According to PET-OMat-S (machine-learned potential), NbW5Mo2 in No. 123 has a transverse elastic wave velocity in the polycrystal of 2.778 km/s and a θD from the mean sound velocity of 364.7 K.
At the r2SCAN level, Al2CO (aluminum monoxycarbide) in No. 122 shows a C11 of 214 GPa, a C12 of 152 GPa, a C13 of 124 GPa, a C33 of 282 GPa, a C44 of 134 GPa and a C66 of 149 GPa.
At the HSE06 level, Zr on Hf's site next to a vacancy of O in monoclinic HfO2 in P21/c (remark: shallow levels aren't counted) shows a most positive stable charge state of 2 e and a lowest stable charge state q_min of -2 e.
According to PET-MAD-S 1.6 (machine-learned potential), HfZrS3 in No. 12 (+2.4% uniaxial strain along [100]) has a volume of 20.3 Å3/atom.